First-principles data

We ran r²SCAN + spin-orbit coupling on Ba2AuAs in Fm-3m and found that its valence spin splitting is 0.00 meV, its valence spin splitting coefficient α is 0.00 eV Å, its conduction spin splitting is 0.00 meV and its conduction spin splitting coefficient α is 0.00 eV Å.
When La6C2NCl3 in C2/m is calculated with r2SCAN, the mean Bader basin volume (La) is 23.3 Å³, the mean Bader basin volume (C) is 19.1 Å³, the mean Bader basin volume (N) is 16.1 Å³ and the mean Bader basin volume (Cl) is 27.6 Å³.
When interstitial Ge in chalcopyrite CdGeP2 in I-42d is calculated with r²SCAN with HSE06 band edges (remark: further charges may be stable), the zero phonon line (electron capture at charge +1) is 0.86 eV, the relaxation energy (electron capture at charge +1) is 0.19 eV, the mean phonon energy (electron capture at charge +1) is 25 meV, the classical barrier to nonradiative capture (electron capture at charge +1) is 0.58 eV, the emission peak if radiative (electron capture at charge +1) is 0.67 eV and the emission width at 300 K (electron capture at charge +1) is 0.24 eV.
We ran r2SCAN on Pd₆LaCa₈ in R3̄, no. 148 and found that its quadrupole coupling size (Pd) is 112 MHz and its highest NQR line (Pd) is 32.2 MHz.
When HfFeP in Pnma (double counting: fixed, bands: r2scan, kelvin: 600) is calculated with r²SCAN+DMFT at 600 K with a fixed double counting, the magnetic ions' share of the states at the poorer edge of the gap by DMFT, taken as 0 if there is no gap or a wide band sets it is 0.00 %.
When CrVO4-type gallium phosphate is calculated with r2SCAN, the shear modulus (Hill average) is 83.70 GPa, the Young's modulus (Hill average) is 205.2 GPa, the Poisson's ratio (Hill average) is 0.226, the longitudinal speed of sound in a polycrystal is 7.309 km/s and the transverse speed of sound in a polycrystal is 4.349 km/s.
We ran HSE06 on SnCaBa(100) surface in Pnma, no. 62 (Ba termination above Ca, from the bulk band edges) and found that its surface ionization energy is 2.21 eV.
When TaCr₃Ag₂S₈ in Pmna, no. 53 is calculated with r2SCAN, the electron density of states mass is 0.70 m_e, the effective density of conduction states at 300 K is 1.5e+19 per cm³, the distance to the next conduction band of its spin is 0.04 eV, the hole mass is 0.65 m_e, the hole density of states mass is 0.90 m_e and the effective density of valence states at 300 K is 2.2e+19 per cm³.
We ran r2SCAN on Ir₃Rh₃Ti₂ in Pmmm, no. 47 and found that its bulk modulus is 285 GPa.
We ran r²SCAN+rVV10 with HSE06 band edges on terbium replacing platinum in PtOF₂ in Pca2₁, no. 29 (chemical potential limit: equilibrium with host decomposition phases) (remark: further charges may be stable) and found that its formation energy with Fermi level at valence band top (charge -1) is 4.66 eV.
We ran r2SCAN on Au₄Pd₅Mo in P4/mmm, no. 123 and found that its nearest neighbours (Mo–Pd) is 2.73 Å, its nearest neighbours (Au–Au) is 2.81 Å and its nearest neighbours (Pd–Pd) is 2.81 Å.
When ZnCuMg₆ in I4/mmm, no. 139 is calculated with r2SCAN, the electrons per atom (filled shells, Cu 3d) is 9.9, the band centre from the Fermi level (filled shells, Cu 3d) is -3.28 eV, the electrons per atom (filled shells, Zn 3d) is 10 and the band centre from the Fermi level (filled shells, Zn 3d) is -7.78 eV.